DFT results

Task: estimate the r2SCAN result for YNi2Cu (space group R-3m).
Answer: free-carrier plasma frequency 4.80 eV, Fermi-surface rms average of vF 5.51 ×10⁵ m/s, product of electrical resistivity ρ and carrier mean free path λ 12.1 ×10⁻¹⁶ Ω m², lowest plasma frequency ωp 3.72 eV, maximum plasma frequency 5.25 eV and ρλ product along the best axis 10.1 ×10⁻¹⁶ Ω m²

Q: What does r2SCAN give for the Mg-Zr-Ni compound Mg2ZrNi9 (space group R-3m, rhombohedral)?
A: The free-carrier plasma frequency is 3.15 eV, the Fermi-surface rms average of vF is 2.53 ×10⁵ m/s, the product of electrical resistivity ρ and carrier mean free path λ is 14.6 ×10⁻¹⁶ Ω m², the lowest plasma frequency ωp is 2.90 eV, the maximum plasma frequency is 3.27 eV and the ρλ product along the best axis is 14.2 ×10⁻¹⁶ Ω m².

Q: What does r2SCAN give for Fe2Ni6Au (space group C2/m)?
A: The free-carrier plasma frequency is 5.59 eV, the Fermi-surface rms average of vF is 4.34 ×10⁵ m/s, the product of electrical resistivity ρ and carrier mean free path λ is 10.3 ×10⁻¹⁶ Ω m², the lowest plasma frequency ωp is 5.43 eV, the maximum plasma frequency is 5.76 eV and the ρλ product along the best axis is 9.76 ×10⁻¹⁶ Ω m².

Task: estimate the r2SCAN result for YPtZnAl2 (space group I4mm).
Answer: free-carrier plasma frequency 5.37 eV, Fermi-surface rms average of vF 6.87 ×10⁵ m/s, product of electrical resistivity ρ and carrier mean free path λ 12.3 ×10⁻¹⁶ Ω m², lowest plasma frequency ωp 4.86 eV, maximum plasma frequency 5.61 eV and ρλ product along the best axis 11.1 ×10⁻¹⁶ Ω m²

Q: What does r2SCAN give for Y2InGa (space group P4/mmm)?
A: The free-carrier plasma frequency is 3.84 eV, the Fermi-surface rms average of vF is 5.18 ×10⁵ m/s, the product of electrical resistivity ρ and carrier mean free path λ is 22.1 ×10⁻¹⁶ Ω m², the lowest plasma frequency ωp is 3.18 eV, the maximum plasma frequency is 4.13 eV and the ρλ product along the best axis is 19.3 ×10⁻¹⁶ Ω m².

Task: estimate the r2SCAN result for SrNi4Ge4 (strontium nickel germanide) (space group I4/m, tetragonal).
Answer: free-carrier plasma frequency 2.09 eV, Fermi-surface rms average of vF 4.05 ×10⁵ m/s, product of electrical resistivity ρ and carrier mean free path λ 50.8 ×10⁻¹⁶ Ω m², lowest plasma frequency ωp 1.88 eV, maximum plasma frequency 2.45 eV and ρλ product along the best axis 39.4 ×10⁻¹⁶ Ω m²

Q: What does r2SCAN give for Cu3Te2S2 (space group C2/m)?
A: The free-carrier plasma frequency is 2.84 eV, the Fermi-surface rms average of vF is 3.54 ×10⁵ m/s, the product of electrical resistivity ρ and carrier mean free path λ is 23.8 ×10⁻¹⁶ Ω m², the lowest plasma frequency ωp is 2.34 eV, the maximum plasma frequency is 3.47 eV and the ρλ product along the best axis is 16.4 ×10⁻¹⁶ Ω m².

Q: What does r2SCAN give for the Fe-Rh-Pt compound FeRh2Pt5 (space group Fmmm, orthorhombic)?
A: The free-carrier plasma frequency is 5.07 eV, the Fermi-surface rms average of vF is 3.78 ×10⁵ m/s, the product of electrical resistivity ρ and carrier mean free path λ is 8.46 ×10⁻¹⁶ Ω m², the lowest plasma frequency ωp is 4.91 eV, the maximum plasma frequency is 5.16 eV and the ρλ product along the best axis is 8.28 ×10⁻¹⁶ Ω m².

Q: What does r2SCAN give for Mn4Sb3 (manganese antimonide) (space group C2/m, monoclinic)?
A: The free-carrier plasma frequency is 2.39 eV, the Fermi-surface rms average of vF is 3.39 ×10⁵ m/s, the product of electrical resistivity ρ and carrier mean free path λ is 31.9 ×10⁻¹⁶ Ω m², the lowest plasma frequency ωp is 1.93 eV, the maximum plasma frequency is 2.86 eV and the ρλ product along the best axis is 24.0 ×10⁻¹⁶ Ω m².

Q: What does r2SCAN give for the Sc-Ag-Ga compound Sc5AgGa4 (space group P4/mmm, tetragonal)?
A: The free-carrier plasma frequency is 2.83 eV, the Fermi-surface rms average of vF is 3.02 ×10⁵ m/s, the product of electrical resistivity ρ and carrier mean free path λ is 22.7 ×10⁻¹⁶ Ω m², the lowest plasma frequency ωp is 1.80 eV, the maximum plasma frequency is 3.23 eV and the ρλ product along the best axis is 17.6 ×10⁻¹⁶ Ω m².

Task: estimate the r2SCAN result for the Zn-Al compound ZnAl8 (space group I4/mmm, tetragonal).
Answer: free-carrier plasma frequency 10.65 eV, Fermi-surface rms average of vF 14.6 ×10⁵ m/s, product of electrical resistivity ρ and carrier mean free path λ 6.68 ×10⁻¹⁶ Ω m², lowest plasma frequency ωp 10.51 eV, maximum plasma frequency 10.92 eV and ρλ product along the best axis 6.31 ×10⁻¹⁶ Ω m²

Task: estimate the r2SCAN result for Pd12Cu6Sb (palladium copper antimonide) (space group R-3, rhombohedral).
Answer: free-carrier plasma frequency 3.67 eV, Fermi-surface rms average of vF 3.47 ×10⁵ m/s, product of electrical resistivity ρ and carrier mean free path λ 14.7 ×10⁻¹⁶ Ω m², lowest plasma frequency ωp 3.48 eV, maximum plasma frequency 4.04 eV and ρλ product along the best axis 12.3 ×10⁻¹⁶ Ω m²

Task: estimate the r2SCAN result for Ag2PbBiF8 (silver lead bismuth fluoride) (space group P-1, triclinic).
Answer: free-carrier plasma frequency 0.73 eV, Fermi-surface rms average of vF 0.71 ×10⁵ m/s, product of electrical resistivity ρ and carrier mean free path λ 69.2 ×10⁻¹⁶ Ω m², lowest plasma frequency ωp 0.45 eV, maximum plasma frequency 0.92 eV and ρλ product along the best axis 44.8 ×10⁻¹⁶ Ω m²

Task: estimate the r2SCAN result for the La-Pd-Pt compound La3PdPt2 (space group R-3c, rhombohedral).
Answer: free-carrier plasma frequency 3.80 eV, Fermi-surface rms average of vF 4.98 ×10⁵ m/s, product of electrical resistivity ρ and carrier mean free path λ 18.0 ×10⁻¹⁶ Ω m², lowest plasma frequency ωp 3.26 eV, maximum plasma frequency 4.69 eV and ρλ product along the best axis 12.2 ×10⁻¹⁶ Ω m²

Q: What does r2SCAN give for HfZrTiZn (space group P4mm)?
A: The free-carrier plasma frequency is 3.74 eV, the Fermi-surface rms average of vF is 3.28 ×10⁵ m/s, the product of electrical resistivity ρ and carrier mean free path λ is 12.4 ×10⁻¹⁶ Ω m², the lowest plasma frequency ωp is 2.76 eV, the maximum plasma frequency is 4.14 eV and the ρλ product along the best axis is 10.2 ×10⁻¹⁶ Ω m².

Q: What does r2SCAN give for La3Co2(CN)2N (space group I4/mmm, tetragonal)?
A: The free-carrier plasma frequency is 3.29 eV, the Fermi-surface rms average of vF is 4.61 ×10⁵ m/s, the product of electrical resistivity ρ and carrier mean free path λ is 21.9 ×10⁻¹⁶ Ω m², the lowest plasma frequency ωp is 2.10 eV, the maximum plasma frequency is 3.75 eV and the ρλ product along the best axis is 16.8 ×10⁻¹⁶ Ω m².

Q: What does r2SCAN give for the La-Pd-Pt compound La3Pd2Pt (space group Cmmm, orthorhombic)?
A: The free-carrier plasma frequency is 4.73 eV, the Fermi-surface rms average of vF is 5.30 ×10⁵ m/s, the product of electrical resistivity ρ and carrier mean free path λ is 12.3 ×10⁻¹⁶ Ω m², the lowest plasma frequency ωp is 4.58 eV, the maximum plasma frequency is 4.94 eV and the ρλ product along the best axis is 11.6 ×10⁻¹⁶ Ω m².

Q: What does r2SCAN give for RuIr3O8 (ruthenium iridium oxide) (space group Immm, orthorhombic)?
A: The free-carrier plasma frequency is 3.01 eV, the Fermi-surface rms average of vF is 2.95 ×10⁵ m/s, the product of electrical resistivity ρ and carrier mean free path λ is 17.5 ×10⁻¹⁶ Ω m², the lowest plasma frequency ωp is 2.58 eV, the maximum plasma frequency is 3.32 eV and the ρλ product along the best axis is 16.3 ×10⁻¹⁶ Ω m².

Task: estimate the r2SCAN+rVV10 result for Y4BiAs2Te (space group P2/m, monoclinic).
Answer: free-carrier plasma frequency 3.47 eV, Fermi-surface rms average of vF 6.99 ×10⁵ m/s, product of electrical resistivity ρ and carrier mean free path λ 28.8 ×10⁻¹⁶ Ω m², lowest plasma frequency ωp 3.19 eV, maximum plasma frequency 3.64 eV and ρλ product along the best axis 27.0 ×10⁻¹⁶ Ω m²

Task: estimate the r2SCAN result for Mg3Ni8Sn (space group R3m).
Answer: free-carrier plasma frequency 3.90 eV, Fermi-surface rms average of vF 2.94 ×10⁵ m/s, product of electrical resistivity ρ and carrier mean free path λ 9.85 ×10⁻¹⁶ Ω m², lowest plasma frequency ωp 3.85 eV, maximum plasma frequency 3.92 eV and ρλ product along the best axis 9.77 ×10⁻¹⁶ Ω m²

Task: estimate the r2SCAN result for the Ca-Ni-Pd compound Ca8NiPd2 (space group Cm, monoclinic).
Answer: free-carrier plasma frequency 2.50 eV, Fermi-surface rms average of vF 4.02 ×10⁵ m/s, product of electrical resistivity ρ and carrier mean free path λ 33.4 ×10⁻¹⁶ Ω m², lowest plasma frequency ωp 2.26 eV, maximum plasma frequency 2.67 eV and ρλ product along the best axis 28.2 ×10⁻¹⁶ Ω m²

Q: What does r2SCAN give for the La-Sc-Sn compound LaScSn6 (space group P4/mmm, tetragonal)?
A: The free-carrier plasma frequency is 6.27 eV, the Fermi-surface rms average of vF is 8.37 ×10⁵ m/s and the product of electrical resistivity ρ and carrier mean free path λ is 11.4 ×10⁻¹⁶ Ω m².

Task: estimate the r2SCAN result for Pd3CuS (palladium copper sulfide) (space group P2_1, monoclinic).
Answer: free-carrier plasma frequency 2.94 eV, Fermi-surface rms average of vF 3.11 ×10⁵ m/s, product of electrical resistivity ρ and carrier mean free path λ 19.2 ×10⁻¹⁶ Ω m², lowest plasma frequency ωp 2.69 eV, maximum plasma frequency 3.25 eV and ρλ product along the best axis 14.9 ×10⁻¹⁶ Ω m²

Task: estimate the r2SCAN result for the Hf-Ni-Al compound Hf2NiAl8 (space group P4/mmm, tetragonal).
Answer: free-carrier plasma frequency 4.68 eV, Fermi-surface rms average of vF 6.02 ×10⁵ m/s, product of electrical resistivity ρ and carrier mean free path λ 14.9 ×10⁻¹⁶ Ω m², lowest plasma frequency ωp 3.30 eV, maximum plasma frequency 5.23 eV and ρλ product along the best axis 12.7 ×10⁻¹⁶ Ω m²

Task: estimate the r2SCAN result for the Co-Rh compound CoRh5 (space group Pmmm, orthorhombic).
Answer: free-carrier plasma frequency 5.27 eV, Fermi-surface rms average of vF 3.30 ×10⁵ m/s, product of electrical resistivity ρ and carrier mean free path λ 6.57 ×10⁻¹⁶ Ω m², lowest plasma frequency ωp 4.14 eV, maximum plasma frequency 6.71 eV and ρλ product along the best axis 4.47 ×10⁻¹⁶ Ω m²

Q: What does r2SCAN give for YPd2Sb2 (yttrium palladium antimonide) (space group P4/nmm, tetragonal)?
A: The free-carrier plasma frequency is 3.07 eV, the Fermi-surface rms average of vF is 3.60 ×10⁵ m/s, the product of electrical resistivity ρ and carrier mean free path λ is 21.3 ×10⁻¹⁶ Ω m², the lowest plasma frequency ωp is 2.93 eV, the maximum plasma frequency is 3.14 eV and the ρλ product along the best axis is 19.2 ×10⁻¹⁶ Ω m².

Task: estimate the r2SCAN result for SrZn2Ge2 (strontium zinc germanide) (space group I4/mmm, tetragonal).
Answer: free-carrier plasma frequency 6.84 eV, Fermi-surface rms average of vF 11.2 ×10⁵ m/s, product of electrical resistivity ρ and carrier mean free path λ 12.5 ×10⁻¹⁶ Ω m², lowest plasma frequency ωp 4.42 eV, maximum plasma frequency 7.77 eV and ρλ product along the best axis 10.2 ×10⁻¹⁶ Ω m²

Task: estimate the r2SCAN+rVV10 result for Tl2CrU2S6 (thallium chromium uranium sulfide) (space group C2/m, monoclinic).
Answer: free-carrier plasma frequency 0.41 eV, Fermi-surface rms average of vF 0.98 ×10⁵ m/s, product of electrical resistivity ρ and carrier mean free path λ 314 ×10⁻¹⁶ Ω m², lowest plasma frequency ωp 0.29 eV, maximum plasma frequency 0.49 eV and ρλ product along the best axis 231 ×10⁻¹⁶ Ω m²

Q: What does r2SCAN give for Sc4AuC2P (space group P-6m2)?
A: The free-carrier plasma frequency is 2.63 eV, the Fermi-surface rms average of vF is 4.58 ×10⁵ m/s, the product of electrical resistivity ρ and carrier mean free path λ is 34.2 ×10⁻¹⁶ Ω m², the lowest plasma frequency ωp is 0.48 eV, the maximum plasma frequency is 3.21 eV and the ρλ product along the best axis is 23.2 ×10⁻¹⁶ Ω m².

Task: estimate the r2SCAN result for Ba2ScGeO6 (space group Fm-3m, cubic).
Answer: free-carrier plasma frequency 1.80 eV, Fermi-surface rms average of vF 1.75 ×10⁵ m/s, product of electrical resistivity ρ and carrier mean free path λ 29.0 ×10⁻¹⁶ Ω m² and current spin polarization -100 %

Q: What does r2SCAN give for Ni5Zn2Sb (space group I4/mmm)?
A: The free-carrier plasma frequency is 4.57 eV, the Fermi-surface rms average of vF is 4.31 ×10⁵ m/s, the product of electrical resistivity ρ and carrier mean free path λ is 10.8 ×10⁻¹⁶ Ω m², the lowest plasma frequency ωp is 4.30 eV, the maximum plasma frequency is 5.07 eV and the ρλ product along the best axis is 9.17 ×10⁻¹⁶ Ω m².

Task: estimate the r2SCAN result for Li6Ir2Ge (space group R-3m).
Answer: free-carrier plasma frequency 5.34 eV, Fermi-surface rms average of vF 6.29 ×10⁵ m/s, product of electrical resistivity ρ and carrier mean free path λ 11.5 ×10⁻¹⁶ Ω m², lowest plasma frequency ωp 2.70 eV, maximum plasma frequency 8.43 eV and ρλ product along the best axis 4.81 ×10⁻¹⁶ Ω m²